With r2SCAN, we obtain for niobium monophosphide (NbP) (Fm-3m) a magnetization M of 0.00 Bohr magnetons per atom.
With r2SCAN, we obtain for LiPd2H (P-3m1) a magnetization M of 0.00 Bohr magnetons per atom.
With PBEsol, we obtain for a (100) slab of chromium(IV) oxide (CrO2) (ca. 9 Å thick) a magnetization M of 0.67 Bohr magnetons per atom.
Calculations on Li2Mn3CuP3 (Pmmn) with r2SCAN yield a magnetization M of 0.00 Bohr magnetons per atom.
With rev-vdW-DF2, we obtain for GaTeSe5Cl3 (Cm) a magnetization M of 0.00 Bohr magnetons per atom.
Calculations on Hf3TiNi2Si4 (Cm) with r2SCAN yield a magnetization M of 0.00 Bohr magnetons per atom.
Calculations on Ba2(NO3)(OH)3 (P-62m) with r2SCAN+rVV10 yield a magnetization M of 0.00 Bohr magnetons per atom.
With r2SCAN+rVV10, we obtain for mitrofanovite Pt3Te4 a magnetization M of 0.00 Bohr magnetons per atom.
Calculations on brucite MDH with vdW-DF3-opt2 yield a magnetization M of 0.00 Bohr magnetons per atom.
With r2SCAN, we obtain for KNa2Zn2Sb4 (P4/nmm) a magnetization M of 0.00 Bohr magnetons per atom.
With HSE06, we obtain for FrMgF3 (Pm-3m) a magnetization M of 0.00 Bohr magnetons per atom.
Calculations on La6CdPb (Fm-3m) with r2SCAN yield a magnetization M of 0.24 Bohr magnetons per atom.